Calculated properties

crystal & symmetry & functional & remark & total magnetic moment [μB/formula unit] \\
\hline
AlSiTe3 & P-31m & HSE06 hybrid DFT & - & 0.00 \\
cesium silver scandium fluoride Cs$_3$Ag$_2$ScF$_9$ & P$\bar{3}$m1, no. 164 & r2SCAN meta-GGA & - & 1.00 \\
V-Cr-Rh compound V$_2$CrRh$_5$ & Cm, no. 8 & OFR2 & doubtful; another spin order may be lower & 1.10 \\
Sc$_5$SbTe$_5$ & C2/m, no. 12 & r2SCAN+rVV10 & - & 0.00 \\
CrMn2Pd & Fm-3m & AM05 & - & 9.71 \\
Au3Sb & Pm-3m & r2SCAN meta-GGA & - & 0.00 \\
iron nickel copper nitride FeNi$_2$CuN & P4/mmm, no. 123 & r2SCAN meta-GGA & - & 0.00 \\
magnesium zinc vanadium oxide Mg$_6$ZnVO$_8$ & P4/mmm, no. 123 & r2SCAN+U & - & 0.00 \\
Zn$_3$SiP$_2$Br$_4$ & P$\bar{4}$m2, no. 115 & r2SCAN+rVV10 & - & 0.00 \\
niobium vanadium sulfide NbV$_2$S$_6$ & P$\bar{3}$1m, no. 162 & DFT-LDA & another spin order may be lower & 0.97 \\
MnPd2 & Immm & OFR2 & not the ground state & 4.5 \\
Cs$_2$Nb(O$_2$)F$_5$ & Fmm2, no. 42 & r2SCAN+rVV10 & - & 0.00 \\
CsFeO(SeO$_3$) & P2$_1$, no. 4 & DFT (PBE) & - & 0.00 \\
Fe-Pd compound Fe$_7$Pd & I4/mmm, no. 139 & DFT (PBEsol) & another spin order may be lower & 18.26 \\
AcRuCoO6 & P312 & optPBE-vdW & - & 1.97 \\
titanium tin boride Ti$_2$SnB$_2$ & P$\bar{6}$m2, no. 187 & DFT (PBEsol) & - & 0.00 \\
Sc2Pt & Pnma & r2SCAN meta-GGA & - & 0.00 \\
V-Ru-Pd compound V$_3$RuPd$_4$ & Pmmm, no. 47 & r2SCAN meta-GGA & - & 0.00 \\
HfMoN & P4/nmm & r2SCAN meta-GGA & - & 0.00 \\
CdGa$_2$GeN$_4$ & Pmn2$_1$, no. 31 & r2SCAN+rVV10 & - & 0.00 \\
yttrium germanide Y$_8$Ge & P$\bar{6}$2m, no. 189 & r2SCAN meta-GGA & - & 0.00 \\
KClF & I4/mmm & r2SCAN+rVV10 & - & 0.00 \\
europium cobalt oxide EuCoO$_2$ & P4/mmm, no. 123 & r2SCAN meta-GGA & - & 4.83 \\
hafnium vanadium selenide Hf$_2$VSe$_6$ & R$\bar{3}$, no. 148 & rev-vdW-DF2 & another spin order may be lower & 1.15 \\
LaAuAs2 & P21/m & r2SCAN meta-GGA & - & 0.00 \\
As$_2$Te$_3$ & Pnma, no. 62 & HSE06+D3 & - & 0.00 \\
SbVO$_4$ & I4$_1$md, no. 109 & r2SCAN meta-GGA & - & 1.99 \\
Cd$_2$P$_2$Se$_6$ & R$\bar{3}$, no. 148 & r2SCAN+rVV10 & - & 0.00 \\
thallium mercury cadmium telluride Tl$_2$Hg$_2$CdTe$_4$ & Cc, no. 9 & r2SCAN+rVV10 & - & 0.00 \\
sodium iron nitride Na$_3$FeN$_2$ & P4$_2$/mnm, no. 136 & r2SCAN meta-GGA & - & 0.00 \\
Y-Be-Bi compound YBeBi & Cmcm, no. 63 & r2SCAN+rVV10 & - & 0.00 \\
Fe2Si & P63/mmc & optB88-vdW & another spin order may be lower & 3.09 \\